[r2SCAN meta-GGA] Pb2Sn2MgTe5 in R3m: cell volume V (hexagonal axes) = 966.3 Å³, number of atoms in the cell = 30, volume per atom = 32.21 Å³
[r2SCAN meta-GGA] In8Ga6AlMoF32 in C2/m: cell volume V = 1520 Å³, number of atoms in the cell = 96
[MACE-MPA-0 (machine-learned potential)] rutile titanium dioxide: cell volume = 64.08 Å³, number of formula units Z = 2, volume per atom = 10.68 Å³
[GFN1-xTB (tight binding)] Zr3TiSe8 in P-3m1 (remark: doubtful: it relaxed to a cell whose proportions differ from the given one's by over 8%): unit cell volume = 276.0 Å³, number of formula units Z = 1
[PET-OMAD-S (machine-learned potential)] ordered AlP0.25Sb0.75 in Amm2: cell volume (16 atoms) = 427.3 Å³, volume per atom = 26.70 Å³
[r2SCAN meta-GGA] YScNi2Sb2 in P-4m2: unit cell volume = 119.8 Å³, number of atoms in the cell = 6
[r2SCAN meta-GGA] Ga2SbTe4 in I4/m: unit cell volume = 460.3 Å³, number of atoms in the cell = 14
[r2SCAN meta-GGA] Y2MnFe3S6 in C2/m: volume of the conventional unit cell (Z = 2) = 431.3 Å³
[WC] KAlPH in P63mc: cell volume V = 159.9 Å³, number of atoms in the cell = 8, volume per atom = 19.99 Å³
[r2SCAN meta-GGA] VWB4 in Immm: unit-cell volume = 99.31 Å³, number of formula units Z = 2, volume per atom = 8.276 Å³
[r2SCAN meta-GGA] CrNi8Ir2 in C2/m: unit-cell volume (Z = 2) = 252.3 Å³, volume per atom = 11.47 Å³
[GFN1-xTB (tight binding)] platinum(II) sulfide (PtS) in P42/mmc (remark: doubtful: it relaxed to a cell whose proportions differ from the given one's by over 8%): cell volume = 74.54 Å³, number of formula units Z = 2
[DFT-LDA] VAl2 in Cmmm: unit-cell volume (12 atoms) = 167.7 Å³
[rev-vdW-DF2] CdI2-type iron(II) iodide: cell volume (3 atoms) = 91.19 Å³, volume per atom = 30.40 Å³
[r2SCAN meta-GGA] Rb4Hg2O in C2/m: unit cell volume = 541.0 Å³, number of atoms in the cell = 14, volume per atom = 38.64 Å³
[DFT (PBEsol)] Nb2VAu2 in I4/mmm: cell volume = 164.3 Å³, number of formula units Z = 2
[WC] zinc aluminate spinel: volume of the unit cell = 532.8 Å³, number of atoms in the cell = 56
[r2SCAN+D3(BJ)] Al2SeSBr2 in P-1: volume of the conventional unit cell = 326.7 Å³, number of atoms in the cell = 12, volume per atom = 27.23 Å³
[PET-OMat-S (machine-learned potential)] Cu2SnSb in Amm2: conventional cell volume = 150.8 Å³, number of atoms in the cell = 8
[DFT (PBEsol)] VCo2Ni in R-3m: unit cell volume (hexagonal axes, Z = 9) = 379.8 Å³
[r2SCAN+U] LiMnVO4F in P-1: unit cell volume = 191.0 Å³, number of formula units Z = 2, volume per atom = 11.94 Å³
[r2SCAN meta-GGA] Am(HF)(BF4)2F in P21/m: unit cell volume (Z = 2) = 339.1 Å³, volume per atom = 12.11 Å³
[r2SCAN meta-GGA] Sr2(CO3)(SeO3) in Pm: unit cell volume (Z = 1) = 142.2 Å³
[HSE06 hybrid DFT] K4RhO5 in I4: unit cell volume = 356.0 Å³, number of formula units Z = 2